Calculated properties

| Crystal | Theory | Remark | Theoretical Tauc bandgap Eg [eV] | Refractive index n at λ = 633 nm |
|---|---|---|---|---|
| glassy Si0.95K0.05Ox | r2SCAN with HSE06's shift | a learned potential made the glass | 7.818 | 1.452 |
| glassy Hf0.5Al0.3Ba0.2Ox | r2SCAN with HSE06's shift | a learned potential made the glass | 5.60 | 1.899 |